Simulation summary

Calculations on MgHfNi4 (F-43m) with r²SCAN yield a density of states at the Fermi energy including spin-orbit interaction of 0.66 per eV per atom and a cohesive energy with SOC of 4.71 eV atom⁻¹.
Calculations on Gd replacing Ca in Bi2 Ca1 O4 (C2/m) with HSE06 (remark: 4f levels left out) yield a (+/0) defect level above the top of the valence band of 2.90 eV and a (+/0) defect level below the bottom of the conduction band of 0.02 eV.